Simulation summary

| Crystal | Space group | Functional | Result |
|---|---|---|---|
| AuCrF7 | P1 | r2SCAN+U+rVV10 | unit cell volume (9 atoms) 124.2 Å³ |
| barium zinc oxide (BaZnO2) | P3_121 | r2SCAN | unit-cell volume (12 atoms) 201.8 Å³ |
| B11 TiCu | - | r2SCAN+D3(BJ) | unit cell volume 55.14 Å³; number of formula units Z 2; volume per atom 13.79 Å³ |
| ZrTaSnSe6 | P3m1 | HSE06+D3(BJ) | unit cell volume (9 atoms) 204.9 Å³ |
| Zn3S2Se | P3m1 | SevenNet-0 (machine-learned potential) | unit cell volume 128.0 Å³; number of atoms in the cell 6 |
| Ga2PSb | P3m1 | PBE | unit cell volume 101.0 Å³; number of formula units Z 1; volume per atom 25.26 Å³ |
| TlHCl2 | P2_1/m | rev-vdW-DF2 | volume of the conventional unit cell 206.3 Å³; number of atoms in the cell 8 |
| Ba2Ni2Al | Fdd2 | PBE | unit cell volume (40 atoms) 999.2 Å³; volume per atom 24.98 Å³ |
| ordered Si2.5Ge0.5P4 | Cc | r2SCAN | conventional cell volume (56 atoms) 1157 Å³ |
| SiSnBi | Cm | HSE06 | conventional cell volume (Z = 2) 152.9 Å³ |
| Y2GaP | Cmcm | r2SCAN | cell volume 377.3 Å³; number of formula units Z 4; volume per atom 23.58 Å³ |
| PbF2 | Fm-3m | LAK | unit cell volume (12 atoms) 213.2 Å³ |
| Sb4Te3 | R-3m | r2SCAN+D4 | unit cell volume (hexagonal axes) 681.0 Å³; number of atoms in the cell 21 |
| Y3Rh4Ge13 | Pm-3n | r2SCAN | unit cell volume 720.8 Å³; number of atoms in the cell 40 |
| CoFe | Pm-3m | EAM (force field) | cell volume V 22.74 Å³; number of atoms in the cell 2 |
| AuAlWO6 | Pc | r2SCAN | cell volume V 196.9 Å³; number of atoms in the cell 18 |